Calculated properties

- tetragonal MgAg2SnTe4 [P-42m]: r2SCAN E_f -0.4 eV atom⁻¹
- monoclinic Al5Ga3N6Sb2 [Cm]: PET-OMAD-S (machine-learned potential) E_f -0.5 eV atom⁻¹
- rhombohedral ordered MgS0.25Se0.75 [R3m]: SCAN (remark: doubtful: it includes the strain energy of another functional's geometry) E_f -1.5 eV atom⁻¹
- rhombohedral Na4MnPu3Se8 [R-3m]: r2SCAN+rVV10 E_f -1.6 eV atom⁻¹
- orthorhombic MgAl5 [Cmcm]: optB86b-vdW E_f 0.0 eV atom⁻¹
- YZr4N4 [I4/m]: r2SCAN+rVV10 E_f -1.8 eV atom⁻¹
- hexagonal VNiGa [P6_3/mmc]: r2SCAN E_f -0.3 eV atom⁻¹
- trigonal KTi3Si2O(PO4)6 [P-31c]: r2SCAN+U E_f -2.8 eV atom⁻¹
- monoclinic BaZrPbO5 [C2/c]: MACE-MPA-0 (machine-learned potential) E_f -2.4 eV atom⁻¹
- orthorhombic NbMoSi [Fmmm]: PET-OMAD-S (machine-learned potential) E_f -0.5 eV atom⁻¹
- CaNi3In2 [P6/mmm]: r2SCAN E_f -0.2 eV atom⁻¹
- triclinic RbTlCuBr6 [P1]: r2SCAN+U+rVV10 E_f -0.8 eV atom⁻¹
- orthorhombic Cu2SnSiTe4 [Fmm2]: r2SCAN+rVV10 E_f 0.0 eV atom⁻¹
- tetragonal V4Mo3Al [P4/mmm]: r2SCAN E_f -0.2 eV atom⁻¹
- triclinic ordered In0.5Ga1.5S3 [P1]: r2SCAN+rVV10 E_f -0.8 eV atom⁻¹
- monoclinic PuWB3 [P2_1/m]: r2SCAN E_f -0.5 eV atom⁻¹